Simulation summary

compound; space group; case; functional; remark; result; experiment
orthorhombic PtSnTe; #29; bromine substitutional on tellurium; r²SCAN with HSE06 band edges; further charges may be stable; "ε(+/0) − Ev 0.16 eV; Ec − ε(+/0) 0.01 eV"; -
triclinic Ga₃AlO₆; #2; magnesium substitutional on aluminum; DD-RSH-CAM; further charges may be stable; "ε(0/−) − Ev 1.98 eV; Ec − ε(0/−) 4.31 eV"; -
hexagonal K₂HfH₆; #189; barium substitutional on potassium; HSE06; -; "ε(+/0) − Ev 4.14 eV; Ec − ε(+/0) 0.75 eV; ε(0/−) − Ev 4.68 eV; Ec − ε(0/−) 0.21 eV"; -
GaAs (gallium monoarsenide); -; chromium substitutional on gallium; r²SCAN with HSE06 band edges; -; "ε(+/0) − Ev 0.19 eV; ε(0/−) − Ev 0.83 eV; Ec − ε(0/−) 0.52 eV"; "GaAs (F-43m): defect level above the valence band = 0.5 eV (for Cr, hole trap, donor-like, Cr3+/Cr4+ level of isolated Cr on Ga site, approximate, photocapacitance and DLTS), defect level below the conduction band = 0.61 eV (for Cr, acceptor, labelled EL1); GaAs (zincblende, F-43m): defect level above the valence band = 0.79 eV (for Cr, acceptor)"
monoclinic Ca₅ZnO₆; #12; lithium substitutional on zinc; DD-RSH-CAM; further charges may be stable; "ε(+/0) − Ev 1.12 eV; Ec − ε(+/0) 5.45 eV; ε(0/−) − Ev 1.63 eV; Ec − ε(0/−) 4.94 eV"; -
tetragonal BaSr₂GaO₄F; #140; nitrogen substitutional on oxygen; HSE06; -; "ε(3+/2+) − Ev 0.61 eV; Ec − ε(3+/2+) 5.12 eV; ε(2+/+) − Ev 1.52 eV; Ec − ε(2+/+) 4.21 eV; ε(+/0) − Ev 1.79 eV; Ec − ε(+/0) 3.94 eV"; -
B-Ta2O5; C2/c; Au on Ta's site; DD-RSH-CAM; -; "ε(2−/3−) − Ev 3.44 eV; Ec − ε(2−/3−) 2.26 eV; ε(3−/4−) − Ev 3.98 eV; Ec − ε(3−/4−) 1.73 eV"; -
rhombohedral Sr₂O(CN₂); #166; strontium self-interstitial; HSE06; further charges may be stable; "ε(2+/+) − Ev 2.94 eV; Ec − ε(2+/+) 1.98 eV; ε(+/0) − Ev 3.54 eV; Ec − ε(+/0) 1.38 eV"; -